Calculated properties

When AlB₂ in No. 191 is calculated with rVV10, the volume is 8.6 Å³ per atom.
We ran DFT-r2SCAN on WTiSn₂S₈ in No. 12 and found that its mean distance from Sn to its 6 nearest neighbours is 2.600 Å.
When CaSnO₃ in No. 148 (evaluated at temperature T = 600 K) is calculated with DFT-r2SCAN, the median free path (heat carriers) is 31 nm, the median speed (heat carriers) is 3.3 km/s and the median lifetime (heat carriers) is 8.2 ps.
When Ba₂ZnF₆ in No. 139 is calculated with DFT-PBEsol (remark: doubtful), the hole mass (harmonic mean over directions) is 4.841 m_e.
When Zr₂Rh₅Sb in No. 55 is calculated with DFT-r2SCAN, the formation energy is -0.89 eV per atom.
We ran BEEF-vdW on Cu₂FeBr₄ in No. 121 and found that its net magnetic moment is 0.00 μB per atom.
We ran r2SCAN+rVV10 on InSbSe in No. 8 (evaluated at temperature T = 600 K) and found that its cubic forces at classical thermal displacements percent of harmonic is 26, its four phonon percent of heat carrying phonons scattering is 25 and its tunnelling percent of conductivity is 3.
We ran r2SCAN+rVV10 with HSE06 band edges on a missing Ba atom in Ba₁₃Sn₈Si₆As₂₂ in No. 121 (16j, frac. coords. 0.13 0.37 0.58) and found that its transition level above valence band (0/-1) is 0.03 eV, its transition level below conduction band (0/-1) is 1.15 eV, its transition level above valence band (-1/-2) is 0.11 eV and its transition level below conduction band (-1/-2) is 1.07 eV.
We ran DFT-r2SCAN on CsK₂(O₂)₃ in No. 191 and found that its distance to the next valence band of its spin is 0.09 eV.
When VPt3 on 3C-SiC(110) is calculated with r2SCAN with HSE06 band edges (remark: this method failed its lab check), the electron barrier is 0.66 eV and the hole barrier is 1.57 eV.
We ran DFT-r2SCAN on NdRh₂B₂C in No. 139 and found that its elastic constant (C11) is 284 GPa, its elastic constant (C12) is 186 GPa, its elastic constant (C13) is 152 GPa, its elastic constant (C33) is 312 GPa, its elastic constant (C44) is 42.3 GPa and its elastic constant (C66) is 148 GPa.
When MgCuAu₄ in No. 12 is calculated with DFT-r2SCAN, the quadrupole coupling size (Cu) is 6.75 MHz and the highest NQR line (Cu) is 3.82 MHz.
We ran DFT-r2SCAN on SrAu₄Ge₃ in No. 123 and found that its nearest neighbours (Ge–Ge) is 2.53 Å, its nearest neighbours (Au–Ge) is 2.59 Å and its nearest neighbours (Sr–Au) is 3.38 Å.
We ran HSE06 + SOC on holes in Ag₂CuTaTe₄ in No. 111 and found that its Seebeck coefficient at 300 K (doping 1e+18 per cm³) is 431 μV/K, its Seebeck coefficient at 300 K (doping 1e+19 per cm³) is 240 μV/K, its Seebeck coefficient at 300 K (doping 1e+20 per cm³) is 105 μV/K and its Seebeck coefficient at 300 K (doping 1e+21 per cm³) is 36 μV/K.
When Ca3Cu3(AsO4)4 in P21/c is calculated with DFT-r2SCAN, the magnetisation is 0.034 T.
We ran r2SCAN+rVV10 on Hf₀.₅Y₀.₂₆Si₀.₂₄O₁.₈₇ glass (remark: a learned potential made the glass; this method failed its lab check; its conductivities tend to be low) and found that its Allen-Feldman thermal conductivity at 300 K is 0.748 W/(m K) and its thermal diffusivity at 300 K is 0.319 mm²/s.
We ran HISS on LaIr₂GaGe(100) in No. 129 (12.6 Å thin film) and found that its work function is 3.75 eV.
When CaAl₂SiO₆ in No. 9 is calculated with GW (G0W0@r2SCAN), the calculated band gap is 8.06 eV.
When CaPd₂Sn in No. 59 is calculated with DFT-r2SCAN, the plasma frequency is 4.87 eV, the rms Fermi velocity is 7.14 ×10⁵ m/s, the resistivity times mean free path is 15.7 ×10⁻¹⁶ Ω m², the lowest plasma frequency is 3.10 eV, the highest plasma frequency is 6.08 eV and the resistivity times mean free path along best axis is 11.2 ×10⁻¹⁶ Ω m².
We ran DFT-r2SCAN on Y₂MgIrO₆ in No. 146 and found that its electron mass (in the ab plane) is 7.5 m_e and its electron mass (along c) is 12 m_e.
When Pd₆AgZn in No. 12 is calculated with DFT-r2SCAN, the elastic constant (C46) is 0.1 GPa.
We ran DFT-r2SCAN on Ba₃SrAg₂ in No. 12 and found that its electrons per atom (filled shells, Ba 5p) is 6.0, its band centre from the Fermi level (filled shells, Ba 5p) is -14.69 eV, its electrons per atom (filled shells, Ag 4d) is 9.9 and its band centre from the Fermi level (filled shells, Ag 4d) is -5.07 eV.
When Pb on Bi's site in Bi4V2O11 in P-1 (site 2i at 0.26 0.09 0.35) is calculated with DD-RSH-CAM, the transition level above valence band (+1/-1) is 1.55 eV and the transition level below conduction band (+1/-1) is 2.50 eV.
We ran DFT-r2SCAN on TaFeGe in Pnma (no spin) and found that its formation energy is -0.17 eV per atom.
We ran DFT-HSE06 on CoRh2Se2S2 in Imma (remark: doubtful: it includes the strain energy of another functional's geometry) and found that its formation energy is -0.41 eV per atom.
When Ge2Si3C3 in Pm is calculated with LDA (VWN), the calculated band gap is 0.00 eV.
When Sr2Pd4CuSn3 in P-4m2 is calculated with DFT-r2SCAN, the reflectance (450 nm) is 47 %, the reflectance (550 nm) is 52 %, the reflectance (633 nm) is 64 % and the reflectance (650 nm) is 66 %.
When DyCuPb in No. 186 is calculated with DFT-r2SCAN, the net magnetic moment is 1.63 μB per atom.
When an interstitial Li atom in InAl₂P₃ in No. 9 is calculated with a hydrogen-like model (on r2SCAN's band mass) (remark: a hydrogen-like estimate), the defect's donor level, below the conduction-band bottom is 0.04 eV and the defect's deepest level, from the nearer band edge is 0.04 eV.
We ran r2SCAN + SOC on Sr10(AsO4)6S in P-3 and found that its valence spin splitting is 0.00 meV, its valence spin splitting coefficient α is 0.00 eV Å, its conduction spin splitting is 0.00 meV and its conduction spin splitting coefficient α is 0.00 eV Å.
We ran DFT-r2SCAN on CaNi₄In₆ in No. 121 and found that its field gradient Vzz (Ca) is 2.15 ×10²¹ V/m², its field gradient's asymmetry (Ca) is 0.00, its quadrupole coupling size (Ca) is 2.12 MHz, its highest NQR line (Ca) is 0.455 MHz, its field gradient Vzz (Ni) is -2.10 ×10²¹ V/m² and its field gradient's asymmetry (Ni) is 0.93.
We ran r2SCAN+rVV10 on C₄H₆AgN₃ in No. 122 and found that its energy above hull is 179 meV/atom, its cohesive energy is 4.50 eV/atom and its density is 2.50 g/cm³.